Calculated properties

According to SOGGA, AgBaF6 (R-3m) has a cell volume V (hexagonal axes) of 346.7 Å³, a number of formula units Z of 3 and a volume per atom of 14.45 Å³. At the r2SCAN level, HfO2 (P42/nmc) shows a unit cell volume (6 atoms) of 65.54 Å³ and a volume per atom of 10.92 Å³. At the PBE+D3(BJ) level, ReSSe (R3m) shows a cell volume (hexagonal axes, 9 atoms) of 160.9 Å³. According to r2SCAN, HgPdRa (P63/mmc) has a cell volume V of 184.7 Å³ and a number of atoms in the cell of 6.